formula; symmetry; system; functional; remark; result
niobium phosphide NbP₂; #12; +1% biaxial strain in the (001) plane; PET-OMat-S (machine-learned potential); -; "energy relative to the unstrained structure 2.467 meV atom⁻¹; mean in-plane stress (negative in compression) 2.279 GPa"
manganese cobalt silicide Mn₂CoSi₃; #65; +4.5% uniaxial strain along [100]; DFT (r2SCAN); doubtful; energy relative to the unstrained structure 20.23 meV atom⁻¹
LiLa₂CuO₂S₂; #115; +0.8% biaxial strain in the (100) plane; SevenNet-0 (machine-learned potential); -; "energy relative to the unstrained structure 0.951 meV atom⁻¹; mean in-plane stress (negative in compression) 1.094 GPa"
zinc mercury sulfide ZnHgS₂; #31; -0.75% biaxial strain in the (001) plane; DFT (r2SCAN); -; "energy relative to the unstrained structure 0.837 meV atom⁻¹; mean in-plane stress (negative in compression) -0.595 GPa"
intermetallic CoNiIn₁₂; #139; +1.5% biaxial strain in the (110) plane; DFT-PBEsol; doubtful; energy relative to the unstrained structure 2.474 meV atom⁻¹
bismuthinite (Bi2S3); Pnma; +1.2% shear strain between [010] and [100]; r2SCAN+D3(BJ); -; "energy relative to the unstrained structure 0.077 meV atom⁻¹; tangential stress 0.082 GPa"
platinum nickel silicide PtNiSi₂; #6; -0.8% biaxial strain in the (001) plane; SevenNet-l3i5 (machine-learned potential); -; "energy relative to the unstrained structure 0.998 meV atom⁻¹; mean in-plane stress (negative in compression) -1.450 GPa"
Cd2Hg2Te3S; P1; -3% uniaxial strain along [001], other dimensions held; PET-OMAD-S (machine-learned potential); -; "energy relative to the unstrained structure 4.877 meV atom⁻¹; longitudinal stress in uniaxial tension (+) or compression (−) -1.658 GPa"
Ga2AlAs3; I-4m2; -1.2% biaxial strain in the (001) plane; DFT-PBEsol; -; "energy relative to the unstrained structure 2.463 meV atom⁻¹; mean in-plane stress (negative in compression) -1.397 GPa"
magnesium zinc oxide MgZn₃O₄; #156; +2.25% uniaxial strain along [0001]; rigid-ion Morse (force field); -; "energy relative to the unstrained structure 1.744 meV atom⁻¹; longitudinal stress in uniaxial tension (+) or compression (−) 2.256 GPa"
lithium silver aluminum selenide LiAgAl₂Se₄; #121; +1.8% shear strain between [110] and [001]; PET-OMAD-S (machine-learned potential); -; "energy relative to the unstrained structure 0.431 meV atom⁻¹; tangential stress 0.339 GPa"
intermetallic Mn₃Pt₇; #12; -3% uniaxial strain along [010], other dimensions held; PET-OMat-S (machine-learned potential); -; "energy relative to the unstrained structure 10.27 meV atom⁻¹; longitudinal stress in uniaxial tension (+) or compression (−) -7.043 GPa"
iron aluminum indium silicide Fe₃AlInSi₃; #2; +2% biaxial strain in the (001) plane; DFT (r2SCAN); doubtful: two programs disagree under PBEsol; energy relative to the unstrained structure 10.40 meV atom⁻¹
intermetallic MnFeCo₂Ni₄; #25; -1.5% biaxial strain in the (001) plane; MEAM (force field); -; "energy relative to the unstrained structure 4.280 meV atom⁻¹; mean in-plane stress (negative in compression) -4.152 GPa"
indium nitride InN; #216; -0.8% biaxial strain in the (001) plane; GFN1-xTB (tight binding); -; "energy relative to the unstrained structure 0.739 meV atom⁻¹; mean in-plane stress (negative in compression) -0.847 GPa"
In₅GaP₄Sb₂; #25; +0.8% biaxial strain in the (010) plane; BEEF-vdW; -; "energy relative to the unstrained structure 0.917 meV atom⁻¹; mean in-plane stress (negative in compression) 0.705 GPa"